First-principles data

With PBEsol+DMFT, we obtain for a (001)-oriented surface of V (Pm-3n) (8.9 Å thin film) a linear specific heat coefficient γ of 6.400 mJ/(mol K²).
Calculations on a sheet of Fe3GeTe2 (P63/mmc) (2 layers) with PBEsol+DMFT yield a linear specific heat coefficient γ of 109.38 mJ/(mol K²).